TaW2Mo (Fm-3m)
functional: PET-OMAD-S (machine-learned potential)
volume of the conventional unit cell: 256.0 Å³
number of formula units Z: 4

GdMoN3 (C2/c)
functional: r²SCAN
volume of the conventional unit cell (40 atoms): 600.0 Å³
volume per atom: 15.00 Å³

CsCl-type YbZn
functional: r²SCAN
volume of the conventional unit cell (Z = 1): 44.54 Å³
volume per atom: 22.27 Å³

RbNaAu2SeS (Amm2)
functional: r²SCAN
volume of the conventional unit cell (12 atoms): 347.9 Å³